DFT results

| Crystal | Symmetry | Method | Result |
|---|---|---|---|
| Cs<sub>2</sub>LiYBi<sub>2</sub> | Ibam | r2SCAN+rVV10 shifted to the HSE06 gap | calculated absorption threshold measured from the band-gap energy 0.51 eV; direct absorption onset at α = 10 μm⁻¹ 2.25 eV; direct optical absorption coefficient α at λ = 589 nm 8.0 per μm; ideal solar cell efficiency for a 0.5 μm thick absorber with direct absorption only 21.6 % |
| silver bismuth diselenide | R-3m | r2SCAN shifted to the HSE06 gap with spin–orbit coupling | calculated absorption threshold measured from the band-gap energy 0.57 eV; direct absorption onset at α = 10 μm⁻¹ 1.94 eV; direct optical absorption coefficient α at λ = 589 nm 29 per μm; ideal solar cell efficiency for a 0.5 μm thick absorber with direct absorption only 16.9 % |
| ZrGeTe<sub>3</sub>Se | Cmc2<sub>1</sub> | r2SCAN+rVV10 shifted to the HSE06 gap | calculated absorption threshold measured from the band-gap energy 0.21 eV; direct absorption onset at α = 10 μm⁻¹ 1.55 eV; direct optical absorption coefficient α at λ = 589 nm 17 per μm; ideal solar cell efficiency for a 0.5 μm thick absorber with direct absorption only 25.2 % |
| Ba<sub>2</sub>MgRe<sub>2</sub>N<sub>6</sub> | R-3m | r2SCAN shifted to the HSE06 gap | calculated absorption threshold measured from the band-gap energy 0.71 eV; direct absorption onset at α = 10 μm⁻¹ 3.47 eV; direct optical absorption coefficient α at λ = 589 nm 0.00 per μm; ideal solar cell efficiency for a 0.5 μm thick absorber with direct absorption only 3.0 % |
| Cs<sub>2</sub>RbPtO<sub>2</sub> | Pnnm | r2SCAN+rVV10 shifted to the HSE06 gap | calculated absorption threshold measured from the band-gap energy 0.09 eV; direct absorption onset at α = 10 μm⁻¹ 1.72 eV; direct optical absorption coefficient α at λ = 589 nm 0.40 per μm; ideal solar cell efficiency for a 0.5 μm thick absorber with direct absorption only 13.2 % |
| MnTi(PO4)2 | R3 | r2SCAN+U shifted to the HSE06 gap | calculated absorption threshold measured from the band-gap energy 0.33 eV; direct absorption onset at α = 10 μm⁻¹ 2.98 eV; direct optical absorption coefficient α at λ = 589 nm 0.00 per μm; ideal solar cell efficiency for a 0.5 μm thick absorber with direct absorption only 7.2 % |
| RaLuFe<sub>4</sub>O<sub>7</sub> | P1 | r2SCAN+U shifted to the HSE06 gap | calculated absorption threshold measured from the band-gap energy 0.08 eV; direct optical absorption coefficient α at λ = 589 nm 0.00 per μm; ideal solar cell efficiency for a 0.5 μm thick absorber with direct absorption only 15.6 % |
| RbKUS4 | Cmcm | r2SCAN shifted to the HSE06 gap with spin–orbit coupling | calculated absorption threshold measured from the band-gap energy 0.18 eV; direct absorption onset at α = 10 μm⁻¹ 1.39 eV; direct optical absorption coefficient α at λ = 589 nm 11 per μm; ideal solar cell efficiency for a 0.5 μm thick absorber with direct absorption only 27.4 % |
| Li8IrO6 | R-3 | r2SCAN shifted to the HSE06 gap | calculated absorption threshold measured from the band-gap energy 0.02 eV; direct absorption onset at α = 10 μm⁻¹ 1.76 eV; direct optical absorption coefficient α at λ = 589 nm 8.7 per μm; ideal solar cell efficiency for a 0.5 μm thick absorber with direct absorption only 22.5 % |
| NaTl<sub>3</sub>Np<sub>2</sub>S<sub>6</sub> | C2/m | r2SCAN+rVV10 shifted to the HSE06 gap | calculated absorption threshold measured from the band-gap energy 0.40 eV; direct absorption onset at α = 10 μm⁻¹ 2.73 eV; direct optical absorption coefficient α at λ = 589 nm 3.4 per μm; ideal solar cell efficiency for a 0.5 μm thick absorber with direct absorption only 20.9 % |
| Ba<sub>2</sub>BeZrS<sub>5</sub> | Cmc2<sub>1</sub> | r2SCAN+rVV10 shifted to the HSE06 gap | calculated absorption threshold measured from the band-gap energy 0.80 eV; direct absorption onset at α = 10 μm⁻¹ 3.21 eV; direct optical absorption coefficient α at λ = 589 nm 0.21 per μm; ideal solar cell efficiency for a 0.5 μm thick absorber with direct absorption only 11.8 % |
| Al<sub>2</sub>Te<sub>5</sub> | C2/m | r2SCAN+rVV10 shifted to the HSE06 gap | calculated absorption threshold measured from the band-gap energy 0.45 eV; direct absorption onset at α = 10 μm⁻¹ 2.11 eV; ideal solar cell efficiency for a 0.5 μm thick absorber with direct absorption only 18.1 % |
| MgSiAsP | Cc | r2SCAN shifted to the HSE06 gap | calculated absorption threshold measured from the band-gap energy 0.82 eV; direct absorption onset at α = 10 μm⁻¹ 3.17 eV; direct optical absorption coefficient α at λ = 589 nm 0.0060 per μm; ideal solar cell efficiency for a 0.5 μm thick absorber with direct absorption only 6.3 % |
| WMo<sub>2</sub>Te<sub>2</sub>Se<sub>4</sub> | P3m1 | r2SCAN shifted to the HSE06 gap with spin–orbit coupling | calculated absorption threshold measured from the band-gap energy 0.71 eV; direct absorption onset at α = 10 μm⁻¹ 1.74 eV; direct optical absorption coefficient α at λ = 589 nm 19 per μm; ideal solar cell efficiency for a 0.5 μm thick absorber with direct absorption only 9.9 % |
| SrGa<sub>2</sub>Te<sub>4</sub> | Cccm | r2SCAN+rVV10 shifted to the HSE06 gap | calculated absorption threshold measured from the band-gap energy 1.24 eV; direct absorption onset at α = 10 μm⁻¹ 2.56 eV; direct optical absorption coefficient α at λ = 589 nm 0.21 per μm; ideal solar cell efficiency for a 0.5 μm thick absorber with direct absorption only 7.2 % |
| palladium(II) oxide chloride | I4<sub>1</sub>/amd | r2SCAN shifted to the HSE06 gap | calculated absorption threshold measured from the band-gap energy 0.24 eV; direct absorption onset at α = 10 μm⁻¹ 2.79 eV; direct optical absorption coefficient α at λ = 589 nm 0.00 per μm; ideal solar cell efficiency for a 0.5 μm thick absorber with direct absorption only 7.4 % |
| Ag<sub>6</sub>MgS<sub>4</sub> | P4<sub>2</sub>/nmc | r2SCAN shifted to the HSE06 gap | calculated absorption threshold measured from the band-gap energy 0.54 eV; direct absorption onset at α = 10 μm⁻¹ 3.06 eV; direct optical absorption coefficient α at λ = 589 nm 1.1 per μm; ideal solar cell efficiency for a 0.5 μm thick absorber with direct absorption only 14.0 % |
| TaOI<sub>2</sub>Br | C2/m | r2SCAN+rVV10 shifted to the HSE06 gap | calculated absorption threshold measured from the band-gap energy 0.28 eV; direct absorption onset at α = 10 μm⁻¹ 2.72 eV; direct optical absorption coefficient α at λ = 589 nm 0.14 per μm; ideal solar cell efficiency for a 0.5 μm thick absorber with direct absorption only 15.9 % |
| CaRhRuO<sub>6</sub> | P-31c | r2SCAN shifted to the HSE06 gap | calculated absorption threshold measured from the band-gap energy 0.11 eV; direct absorption onset at α = 10 μm⁻¹ 1.37 eV; direct optical absorption coefficient α at λ = 589 nm 47 per μm; ideal solar cell efficiency for a 0.5 μm thick absorber with direct absorption only 29.2 % |
| AgCr<sub>5</sub>S<sub>8</sub> | P2<sub>1</sub>/m | r2SCAN shifted to the HSE06 gap | calculated absorption threshold measured from the band-gap energy 0.22 eV; direct absorption onset at α = 10 μm⁻¹ 1.81 eV; direct optical absorption coefficient α at λ = 589 nm 15 per μm; ideal solar cell efficiency for a 0.5 μm thick absorber with direct absorption only 25.7 % |
| Ta<sub>2</sub>RuPtSn<sub>2</sub> | I-42d | r2SCAN shifted to the HSE06 gap | calculated absorption threshold measured from the band-gap energy 0.57 eV; direct absorption onset at α = 10 μm⁻¹ 2.27 eV; direct optical absorption coefficient α at λ = 589 nm 1.5 per μm; ideal solar cell efficiency for a 0.5 μm thick absorber with direct absorption only 15.7 % |
| orthorhombic bismuth sulphide | - | r2SCAN shifted to the HSE06 gap with spin–orbit coupling | calculated absorption threshold measured from the band-gap energy 0.06 eV; direct absorption onset at α = 10 μm⁻¹ 1.95 eV; direct optical absorption coefficient α at λ = 589 nm 16 per μm; ideal solar cell efficiency for a 0.5 μm thick absorber with direct absorption only 29.7 % |
| Na4Ni3MnO8 | C2/m | r2SCAN+U shifted to the HSE06 gap | calculated absorption threshold measured from the band-gap energy 0.48 eV; direct absorption onset at α = 10 μm⁻¹ 2.29 eV; direct optical absorption coefficient α at λ = 589 nm 0.00 per μm; ideal solar cell efficiency for a 0.5 μm thick absorber with direct absorption only 14.0 % |
| AgBiSnS<sub>3</sub> | P2<sub>1</sub>/m | r2SCAN shifted to the HSE06 gap with spin–orbit coupling | calculated absorption threshold measured from the band-gap energy 0.05 eV; direct absorption onset at α = 10 μm⁻¹ 1.73 eV; direct optical absorption coefficient α at λ = 589 nm 28 per μm; ideal solar cell efficiency for a 0.5 μm thick absorber with direct absorption only 31.4 % |